{"compound": "Sr2Pt2InSn3", "space_group": "P1", "method": "PET-MAD-S 1.6 (machine-learned potential)", "volume of the conventional unit cell [Å³]": 200.8, "number of formula units Z": 1}
{"compound": "Ca3PbH2", "space_group": "Cmcm", "method": "r²SCAN", "unit cell volume (Z = 4) [Å³]": 535.9, "volume per atom [Å³]": 22.33}
{"compound": "Fe2Ga", "space_group": "P-3m1", "method": "r²SCAN", "volume of the unit cell (3 atoms) [Å³]": 37.13}
{"compound": "Zn2W3O8", "space_group": "P6_3mc", "method": "r2SCANh", "unit cell volume [Å³]": 286.3, "number of atoms in the cell": 26}
{"compound": "HfPtO4", "space_group": "I4_1md", "method": "SevenNet-l3i5 (machine-learned potential)", "cell volume [Å³]": 291.3, "number of atoms in the cell": 24, "volume per atom [Å³]": 12.14}
{"compound": "Mn3Cl8", "space_group": "P2", "method": "r2SCAN+rVV10", "volume of the unit cell (11 atoms) [Å³]": 245.2, "volume per atom [Å³]": 22.29}
{"compound": "Sr2Zn4Ga3Sn", "space_group": "P-4m2", "method": "r²SCAN", "volume of the conventional unit cell (10 atoms) [Å³]": 211.7}
{"compound": "LaCrO3", "space_group": "Imma", "method": "GGA-PBEsol", "unit cell volume [Å³]": 227.1, "number of formula units Z": 4, "volume per atom [Å³]": 11.36}
{"compound": "ErCrC4", "space_group": "Pbam", "method": "GGA-PBE", "unit-cell volume [Å³]": 248.2, "number of atoms in the cell": 24}
{"compound": "Si2Se3", "space_group": "P-1", "method": "r2SCAN+rVV10", "cell volume [Å³]": 1149, "number of formula units Z": 8}
{"compound": "In2Al3P5", "space_group": "R3m", "method": "r²SCAN", "volume of the unit cell (hexagonal axes) [Å³]": 674.6, "number of formula units Z": 3}
{"compound": "ZrNiAsH", "space_group": "P-6m2", "method": "r²SCAN", "unit cell volume [Å³]": 48.88, "number of atoms in the cell": 4}
{"compound": "Li2PdP", "space_group": "P6_3/mmc", "method": "r²SCAN", "cell volume (8 atoms) [Å³]": 114.5}
{"compound": "MgCdSSe", "space_group": "Pmm2", "method": "r²SCAN", "cell volume V (4 atoms) [Å³]": 102.7, "volume per atom [Å³]": 25.67}
{"compound": "TeAsI", "space_group": "P3m1", "method": "PBEsol+D3(BJ)", "unit cell volume [Å³]": 86.05, "number of formula units Z": 1}
{"compound": "SrPdIrGe2", "space_group": "I-4m2", "method": "GGA-PBEsol", "cell volume V [Å³]": 189.3, "number of atoms in the cell": 10}
{"compound": "anatase-type ZrO2", "method": "MACE-MPA-0 (machine-learned potential)", "unit-cell volume [Å³]": 179.9, "number of formula units Z": 4}
{"compound": "BaAu3Ni2", "space_group": "P6/mmm", "method": "HSE", "cell volume V (Z = 1) [Å³]": 114.8}
{"compound": "Ga2B2NAs3", "space_group": "Cm", "method": "GGA-PBEsol", "cell volume V (Z = 2) [Å³]": 240.8}
{"compound": "LiAlGe2As4", "space_group": "I-4", "method": "r2SCAN+rVV10", "unit cell volume [Å³]": 359.4, "number of formula units Z": 2, "volume per atom [Å³]": 22.46}
{"compound": "TiFeIrIn", "space_group": "F-43m", "method": "HSE", "unit-cell volume [Å³]": 235.2, "number of formula units Z": 4}
{"compound": "β-La", "method": "GGA-PBE", "volume of the unit cell [Å³]": 150.7, "number of atoms in the cell": 4, "volume per atom [Å³]": 37.67}
{"compound": "SrHgPb", "space_group": "P63mc", "method": "r²SCAN", "unit cell volume [Å³]": 183.0, "number of atoms in the cell": 6}
{"compound": "LuSc2AlN4", "space_group": "I-4m2", "method": "PET-MAD-S 1.6 (machine-learned potential)", "cell volume V (Z = 2) [Å³]": 178.3}
{"compound": "TeMoO6", "space_group": "P4mm", "method": "PET-OMAD-S (machine-learned potential)", "unit-cell volume (Z = 1) [Å³]": 114.4}
{"compound": "Al3NAs2", "space_group": "I-4m2", "method": "GGA-PBEsol", "volume of the unit cell [Å³]": 212.3, "number of atoms in the cell": 12}
{"compound": "SnGeSb4Te8", "space_group": "Cm", "method": "PET-OMat-S+D3(BJ) (machine-learned potential)", "unit-cell volume [Å³]": 867.8, "number of formula units Z": 2, "volume per atom [Å³]": 30.99}
{"compound": "Li4Rh2B", "space_group": "I4/mmm", "method": "r²SCAN", "cell volume V (14 atoms) [Å³]": 228.5}
{"compound": "SiH", "space_group": "P-3m1", "method": "PET-MAD-S 1.6+D3(BJ) (machine-learned potential)", "unit cell volume [Å³]": 66.28, "number of atoms in the cell": 4}
{"compound": "Ga15AlN16", "space_group": "P3m1", "method": "r2SCANh", "unit cell volume [Å³]": 359.4, "number of formula units Z": 1}
{"compound": "MgPb3S3Se", "space_group": "Cm", "method": "GGA-PBEsol", "volume of the unit cell [Å³]": 390.2, "number of atoms in the cell": 16, "volume per atom [Å³]": 24.39}
{"compound": "Cu2SeTe", "space_group": "P-6m2", "method": "DFT-LDA", "cell volume [Å³]": 72.34, "number of formula units Z": 1}